Simulation summary

compound, symmetry, case, method, transition level ε(2+/+) measured from the VBM [eV], transition level ε(2+/+) measured down from the CBM [eV], transition level ε(+/0) measured from the VBM [eV], transition level ε(+/0) measured down from the CBM [eV]
hexagonal W8Sn5O22, P63/m, "sulfur-for-oxygen substitution, site 2a at 0 0 0.25", r2SCAN with HSE06 band edges, 0.15, 2.21, 0.22, 2.14